Computed values

r²SCAN gives Ba2Au4InAl3 [P-4m2] a volume per atom of 23.6 Å³/atom.
HSE06 predicts that a substitutional Se dopant neighboring a substitutional Pt dopant (Se_Si–Pt_Si) in silicon-I has an Eb (energy cost of separating the pair) for EF at the VBM of 0.64 eV, an Eb (energy cost of separating the pair) for EF at midgap of 1.31 eV, an Eb (energy cost of separating the pair) for EF at the CBM of 1.21 eV and an Eb (energy cost of separating the pair) for neutral pair from neutral constituents of 1.51 eV.
HSE06 + SOC predicts that CuGaOS [No. 14] has a Seebeck coefficient α at 900 K without doping of -515 μV K⁻¹.
r²SCAN predicts that MoFe3Pt12 [P4/mmm] has a site-resolved magnetic moment (Mo) of 0.67 Bohr magnetons.